Calculated properties

r2SCAN gives rhombohedral Sr2Pd6GaP (No. 166) a V/N of 20.3 Å^3/atom.
HSE06 with spin–orbit coupling predicts that conduction electrons in Na2MgSi5O12 pyroxene has a Seebeck coefficient (1e+18 cm⁻³ doping, 300 K) of -388 μV/K, a Seebeck coefficient (1e+19 cm⁻³ doping, 300 K) of -199 μV/K and a Seebeck coefficient (1e+20 cm⁻³ doping, 300 K) of -59 μV/K.
MACE-MPA-0 (machine-learned potential) gives rhombohedral In4AlAs3Sb2 (No. 160) (+0.75% equibiaxial strain in (0001)) (remark: without LO-TO splitting) an ω_max(Γ) of 270 cm-1.
r2SCAN gives tetragonal Ba3Sn4Bi (No. 140) (remark: metallic, and in good metals electrons carry most of the heat) a B/G ratio of 1.81, a speed of sound (longitudinal) of 2.87 km s⁻¹, a shear-wave speed c_s of 1.62 km s⁻¹, an average elastic wave velocity v_m of 1.80 km s⁻¹, a θ_D of 162 K and a lower limit of lattice thermal conductivity of 0.31 W/(m K).